Computed values

At the r2SCAN+rVV10 level, Sr5N2Se2 in #12 shows an isochoric heat capacity (50 K) of 77.4 J/(mol K), an isochoric heat capacity (100 K) of 146.7 J/(mol K), an isochoric heat capacity (200 K) of 195.3 J/(mol K), an isochoric heat capacity (298 K) of 209.7 J/(mol K), an isochoric heat capacity (600 K) of 220.5 J/(mol K) and an isochoric heat capacity (1000 K) of 223.2 J/(mol K). At the r2SCAN+rVV10 level, CsLaCdTe3 in #63 shows an isochoric heat capacity (50 K) of 91.2 J/(mol K), an isochoric heat capacity (100 K) of 129.0 J/(mol K), an isochoric heat capacity (200 K) of 144.0 J/(mol K), an isochoric heat capacity (298 K) of 147.0 J/(mol K), an isochoric heat capacity (600 K) of 148.8 J/(mol K) and an isochoric heat capacity (1000 K) of 149.4 J/(mol K). According to r2SCAN, BaGa2H2 in #164 has an isochoric heat capacity (50 K) of 32.0 J/(mol K), an isochoric heat capacity (100 K) of 57.5 J/(mol K), an isochoric heat capacity (200 K) of 73.5 J/(mol K), an isochoric heat capacity (298 K) of 84.5 J/(mol K), an isochoric heat capacity (600 K) of 106.0 J/(mol K) and an isochoric heat capacity (1000 K) of 116.5 J/(mol K). According to r2SCAN, ZnSi64 in #215 has an isochoric heat capacity (50 K) of 150 J/(mol K), an isochoric heat capacity (100 K) of 488 J/(mol K), an isochoric heat capacity (200 K) of 1034 J/(mol K), an isochoric heat capacity (298 K) of 1294 J/(mol K), an isochoric heat capacity (600 K) of 1528 J/(mol K) and an isochoric heat capacity (1000 K) of 1586 J/(mol K).